BeY2CaO5 (210) surface (No. 33)
functional: r2SCAN
surface ionization potential: 5.6 eV

Ge4Si5O18 (001) surface (No. 5)
functional: r2SCAN
surface ionization potential: 8.9 eV

TiV2O4 (Fd-3m), (311) surface, ending in V over 4 O, from the bulk band edges
functional: r2SCAN+U
surface ionization potential: 3.6 eV

delafossite TaCuN2 (01-12) surface (No. 166), terminated by N over CuTa, from the bulk band edges
functional: r2SCAN
surface ionization potential: 5.0 eV

B4CO4 (110) surface (No. 82), 16.1 Å film
functional: MVS
surface ionization potential: 7.3 eV

Y7LaO12 (011) surface (No. 24), terminated by YO3 over 2 Y, from the bulk band edges
functional: HSE06
surface ionization potential: 5.7 eV

PtZnMgO4 (101) surface (No. 74), terminated by a half-occupied layer of Mg over Zn, from the bulk band edges
functional: HSE06
surface ionization potential: 4.9 eV

NiSb2F8 (110) surface (No. 15), terminated by 2 F over Sb, from the bulk band edges
functional: HSE06
surface ionization potential: 9.3 eV

Na2BaW2O8 (R-3), (01-15) surface
functional: r2SCAN
surface ionization potential: 7.7 eV

ordered W0.5Mo0.5SSe (No. 12), 2D sheet, 2 layers
functional: r2SCAN
surface ionization potential: 6.0 eV

Cd2Ge2As3P (C2), (100) surface, ending in half a plane of As over CdGe, from the bulk band edges
functional: HSE06
surface ionization potential: 5.3 eV

SiP, sheet
functional: TASK
ionization potential: 6.0 eV